Calculated properties

| crystal | space group | method | result |
|---|---|---|---|
| bulk Janus 2H-molybdenum sulfide selenide | - | r2SCAN+D4 | unit cell volume (Z = 2) 116.3 Å³; volume per atom 19.38 Å³ |
| hexagonal Os$_{4}$Re$_{3}$Mo | P$\bar{6}$m2, no. 187 | r2SCAN | unit cell volume 115.5 Å³; number of formula units Z 1 |
| orthorhombic MoTaSe$_{4}$ | Pmmn, no. 59 | PBE+D3(BJ) | unit cell volume (Z = 2) 245.0 Å³ |
| rhombohedral Al$_{3}$GaIn$_{3}$N$_{7}$ | R3m, no. 160 | PET-OMAD-S+D3(BJ) (machine-learned potential) | unit cell volume (hexagonal axes, 42 atoms) 523.5 Å³ |